Simulation summary

Crystal & Symmetry & Method & ΔE_g (smallest vertical gap minus band gap, HSE06 with SOC) [eV] & HSE06 band gap reduction due to spin-orbit coupling [eV] \\
\hline
TlCu2GaSe4 & I-42m, No. 121 & HSE06 with spin-orbit coupling & 0.00 & 0.07 \\
Bi2Ge2As2Se3 & P-3m1 & HSE06 with spin-orbit coupling & 0.09 & -0.17 \\